{"compound": "NbB₃", "space_group": "P6/mmm", "method": "r²SCAN", "magnetic moment [μB/formula unit]": 0.00}
{"compound": "MgNi₂O₃", "space_group": "Immm", "method": "r²SCAN", "total magnetic moment per formula unit [μB]": 0.00}
{"compound": "EuCdO₂", "space_group": "P6₃22", "method": "PBE+U", "remark": "another spin order may be lower", "net moment per formula unit [μB]": 6.99}
{"compound": "EuF₂", "space_group": "P6̄2m", "method": "r²SCAN", "total magnetic moment [μB per formula unit]": 7.00}
{"compound": "Cs₂AgBr₃", "space_group": "Pnma", "method": "r2SCAN+rVV10", "net moment per formula unit [μB]": 0.00}
{"compound": "MoTcBr₇", "space_group": "Cm", "method": "r2SCAN+rVV10", "net magnetic moment [μB/formula unit]": 0.00}
{"compound": "double perovskite Ba₂MgWO₆", "space_group": "Fm3̄m", "method": "r2SCAN+U", "magnetic moment [μB/formula unit]": 0.00}
{"compound": "K₃Au₃As₂", "space_group": "P3̄m1", "method": "r2SCAN+rVV10", "magnetic moment per formula unit [μB]": 0.00}